Calculated properties

Formula & Symmetry & Method & Formation energy [eV atom⁻¹] & lab value \\
\hline
O$_{24}$Ra$_{8}$Ti$_{7}$Zr & I4mm & r2SCAN meta-GGA & -3.3 & - \\
AlPtSr$_{2}$ & R3m & AM05 & -0.6 & - \\
CoGe$_{2}$Ho$_{2}$ & C2/m & r2SCAN meta-GGA & -0.8 & - \\
B$_{12}$Li$_{11}$Mn$_{12}$O$_{36}$ & P1 & r2SCAN+U & -2.4 & - \\
quaternary Heusler CoMnRhSn & F$\bar{4}$3m & MACE-MPA-0 (machine-learned potential) & -0.3 & - \\
Sc2SiS & R-3m & r2SCAN meta-GGA & -1.4 & - \\
Mg$_{5}$Pd$_{4}$Rh & P4/mmm & r2SCAN meta-GGA & -0.7 & - \\
Co5PtAl6 & Cmmm & PET-OMat-S (machine-learned potential) & -0.7 & - \\
Ga$_{3}$NO$_{3}$ & Pm & r2SCAN meta-GGA & -1.6 & - \\
Sr$_{2}$Pb$_{2}$Cu$_{3}$CmO$_{8}$ & P2/m & r2SCAN meta-GGA & -1.9 & - \\
tetragonal AgI & P4/nmm & r2SCAN+rVV10 & -0.3 & AgI (phase not stated): formation enthalpy -61.8 kJ/mol (298 K) \\
Au$_{2}$SrY$_{2}$ & P4/mbm & r2SCAN meta-GGA & -0.7 & - \\
Pd$_{20}$Si$_{6}$Sr$_{3}$ & Fm$\bar{3}$m & r2SCAN meta-GGA & -0.7 & - \\
Cu$_{2}$MgPt & P4/mmm & PET-OMat-S (machine-learned potential) & -0.4 & - \\
Co$_{6}$Si$_{4}$Zr & P$\bar{6}$m2 & r2SCAN meta-GGA & -0.5 & - \\
La$_{3}$MgN & Pmmm & optB86b-vdW & -0.6 & - \\